Sr-Y-Al compound SrY₂Al₉ [R3̄m, no. 166] by r2SCAN => incompressibility 74 GPa
cesium copper neptunium sulfide CsCuNpS₃ [Cmcm, no. 63] by r2SCAN+rVV10 => incompressibility 39 GPa
monoclinic ScOF [P21/c] by r2SCAN => incompressibility 156 GPa
Cu2NiSn [P4/mmm] by HISS => incompressibility 136 GPa
Ti-Fe-In compound Ti₃Fe₂In [P4/mmm, no. 123] by r2SCAN => incompressibility 113 GPa
magnesium manganese chromium selenide MgMnCr₄Se₈ [F4̄3m, no. 216] by r2SCAN => incompressibility 73 GPa
ordered HgGe₀.₅Si₀.₅As₂ [I4̄, no. 82] by r2SCAN+rVV10 => incompressibility 67 GPa
La3Pd4Si2 [C2/m] by r2SCAN => incompressibility 92 GPa
BaYZn₃GaO₇ [P6₃mc, no. 186] by r2SCAN => incompressibility 129 GPa
ordered Ta₀.₅Nb₀.₅O₂ [C2/m, no. 12] by r2SCAN => incompressibility 188 GPa
BaMo₂(P₂O₇)₂ [C2/c, no. 15] by r2SCAN+U => incompressibility 62 GPa
Mn-Ir-Al compound MnIr₂Al₄ [R3̄m, no. 166] by SevenNet-0 (machine-learned potential) => incompressibility 168 GPa
potassium cerium chloride KCeCl₃ [Pnma, no. 62] by r2SCAN+U => incompressibility 21 GPa
strontium magnesium zinc oxide SrMg₂Zn₂O₅ [C2/m, no. 12] by MACE-MPA-0 (machine-learned potential) => incompressibility 95 GPa
MnVF5 [C2/c] by r2SCAN+U => incompressibility 87 GPa
potassium sodium aluminum oxide K₂NaAlO₃ [C2/m, no. 12] by r2SCAN => incompressibility 52 GPa